Calculated properties

| crystal | space group | functional | electronic density of states at the Fermi level N(E_F) [per eV per atom] |
|---|---|---|---|
| orthorhombic ScMgPd2Al4 | Amm2 | r2SCAN | 0.35 |